DFT results

Task: estimate the r2SCAN+rVV10 shifted to the HSE06 gap result for C7H6BrNO (P212121).
Answer: refractive index at 589 nm (along a) 1.80, refractive index at 589 nm (along b) 2.10 and refractive index at 589 nm (along c) 1.96

Task: estimate the r2SCAN shifted to the HSE06 gap result for Ca1 F2 H1 K1 (P4/mmm, tetragonal).
Answer: refractive index at 589 nm (across c) 1.50 and refractive index at 589 nm (along c) 1.51

Q: What does r2SCAN shifted to the HSE06 gap give for LiGdSe2 (I41/amd)?
A: The refractive index at 589 nm (across c) is 2.74 and the refractive index at 589 nm (along c) is 2.70.

Task: estimate the r2SCAN+rVV10 shifted to the HSE06 gap result for InF (Aem2).
Answer: refractive index at 589 nm (along a) 2.74, refractive index at 589 nm (along b) 3.75 and refractive index at 589 nm (along c) 3.74

Task: estimate the r2SCAN+U shifted to the HSE06 gap result for Co1 O6 Te1 Y1 (P3̄1c, trigonal).
Answer: refractive index at 589 nm (across c) 2.06 and refractive index at 589 nm (along c) 1.97

Task: estimate the r2SCAN+rVV10 shifted to the HSE06 gap result for As1 Au1 Rb2 S4 (P2₁/m, monoclinic).
Answer: refractive index at 589 nm (at 14° from a) 2.14, refractive index at 589 nm (at 16° from c) 2.34 and refractive index at 589 nm (along b) 2.56

Task: estimate the r2SCAN+rVV10 shifted to the HSE06 gap result for Fe1 In2 Se1 Te3 (P1, triclinic).
Answer: refractive index at 589 nm (at 58° from a) 2.97, refractive index at 589 nm (at 24° from c) 3.15 and refractive index at 589 nm (at 28° from b) 3.23

Q: What does r2SCAN+rVV10 shifted to the HSE06 gap give for CsLiHgS2 (Cmme)?
A: The refractive index at 589 nm (along a) is 2.13, the refractive index at 589 nm (along b) is 2.22 and the refractive index at 589 nm (along c) is 2.34.

Task: estimate the r2SCAN shifted to the HSE06 gap result for potassium sodium thallium fluoride (KNa₂Tl₃F₆) (C2/m, monoclinic).
Answer: refractive index at 589 nm (at 32° from c) 1.78, refractive index at 589 nm (at 48° from a) 1.96 and refractive index at 589 nm (along b) 1.96

Task: estimate the r2SCAN shifted to the HSE06 gap result for europium bismuth tungsten oxide (EuBiW₂O₉) (Pnma, orthorhombic).
Answer: refractive index at 589 nm (along a) 2.08, refractive index at 589 nm (along b) 2.16 and refractive index at 589 nm (along c) 2.08

Task: estimate the r2SCAN+U shifted to the HSE06 gap result for calcium yttrium vanadium oxide (CaY₂VO₆) (P1, triclinic).
Answer: refractive index at 589 nm (at 55° from c) 1.99, refractive index at 589 nm (at 35° from b) 2.02 and refractive index at 589 nm (at 24° from a) 2.10

Q: What does r2SCAN shifted to the HSE06 gap give for Ba2 O5 S1 (C2/m, monoclinic)?
A: The refractive index at 589 nm (nearly perpendicular to the bc plane) is 1.71, the refractive index at 589 nm (along b) is 1.73 and the refractive index at 589 nm (at 5° from c) is 1.75.

Q: What does r2SCAN shifted to the HSE06 gap give for Na2 O6 Pt1 Te1 (P3̄1c, trigonal)?
A: The refractive index at 589 nm (across c) is 2.12 and the refractive index at 589 nm (along c) is 1.91.

Task: estimate the r2SCAN+rVV10 shifted to the HSE06 gap result for C17H13F4NOS (P-1).
Answer: refractive index at 589 nm (at 46° from b) 1.62, refractive index at 589 nm (at 31° from a) 1.87 and refractive index at 589 nm (at 50° from c) 2.00

Q: What does r2SCAN+U shifted to the HSE06 gap give for manganese niobium oxide (MnNb₃O₆) (C2/m, monoclinic)?
A: The refractive index at 589 nm (along b) is 2.28, the refractive index at 589 nm (along c) is 2.39 and the refractive index at 589 nm (perpendicular to the bc plane) is 2.94.

Q: What does r2SCAN+rVV10 shifted to the HSE06 gap give for Nb2 P1 Rb1 Se10 (Pc, monoclinic)?
A: The refractive index at 589 nm (nearly perpendicular to the bc plane) is 2.76, the refractive index at 589 nm (along b) is 3.04 and the refractive index at 589 nm (at 7° from c) is 3.11.

Q: What does r2SCAN+rVV10 shifted to the HSE06 gap give for chalcopyrite silver indium selenide?
A: The refractive index at 589 nm (across c) is 2.93 and the refractive index at 589 nm (along c) is 2.82.
Experiment gives it a refractive index of 2.8265 (at 1050 nm, in the basal plane) and a refractive index of 2.8453 (at 1100 nm, along c, 298 K).

Q: What does r2SCAN+rVV10 shifted to the HSE06 gap give for Br5 Cl1 Cu6 (P3m1, trigonal)?
A: The refractive index at 589 nm (across c) is 2.16 and the refractive index at 589 nm (along c) is 2.23.

Task: estimate the r2SCAN shifted to the HSE06 gap result for B2 Ge1 O6 Pb1 (R3̄, rhombohedral).
Answer: refractive index at 589 nm (across c) 1.95 and refractive index at 589 nm (along c) 1.90

Task: estimate the r2SCAN+U shifted to the HSE06 gap result for sodium nickel cobalt oxide (Na₃NiCo₃O₈) (R3̄m, rhombohedral).
Answer: refractive index at 589 nm (across c) 2.62 and refractive index at 589 nm (along c) 2.17

Q: What does r2SCAN+U shifted to the HSE06 gap give for Ca1 Cr4 O16 P4 (P1, triclinic)?
A: The refractive index at 589 nm (nearly perpendicular to the ac plane) is 1.79, the refractive index at 589 nm (at 14° from a) is 1.82 and the refractive index at 589 nm (at 7° from c) is 1.87.

Task: estimate the r2SCAN+rVV10 shifted to the HSE06 gap result for tantalum tetrachloride (TaCl₄) (C2/m, monoclinic).
Answer: refractive index at 589 nm (nearly perpendicular to the bc plane) 2.01, refractive index at 589 nm (at 6° from c) 2.36 and refractive index at 589 nm (along b) 2.46

Task: estimate the r2SCAN shifted to the HSE06 gap result for lanthanum yttrium scandium oxide (LaY₃Sc₄O₁₂) (Pm, monoclinic).
Answer: refractive index at 589 nm (along b) 2.01, refractive index at 589 nm (at 21° from c) 2.05 and refractive index at 589 nm (at 21° from a) 2.06

Task: estimate the r2SCAN shifted to the HSE06 gap result for Sr4MnN4 (Pnma).
Answer: refractive index at 589 nm (along a) 2.35, refractive index at 589 nm (along b) 2.43 and refractive index at 589 nm (along c) 2.44